DFT results

Al₉P (P4/m, #83)
functional: r²SCAN
formation energy: 0.06 eV/atom